According to PET-OMAD-S (machine-learned potential), GeO2 (Pa-3) has a cell volume of 104.5 Å³ and a number of formula units Z of 4.

According to r2SCAN+rVV10, tetragonal magnesium indium selenide (I-4, no. 82) has a cell volume (Z = 2) of 394.0 Å³.

According to PBE, hexagonal lanthanum orthophosphate has a cell volume of 298.3 Å³ and a number of atoms in the cell of 18.

According to r2SCAN+rVV10, orthorhombic CoCuS4Sn (Imma, no. 74) has a cell volume (Z = 4) of 493.0 Å³.